Computed values

## tetragonal CsSrSb [P4/nmm, No. 129]
HSE06+D3 results
volume of the unit cell: 268.5 Å³
number of atoms in the cell: 6